First-principles data

| Compound | Symmetry | Theory | Birefringence Δn calculated with HSE06 | HSE06 refractive index |
|---|---|---|---|---|
| orthorhombic MoSeTe | Pnma | HSE06, on the structure from r2SCAN+rVV10, of the electrons alone, at long wavelengths | 1.501 | 3.645 |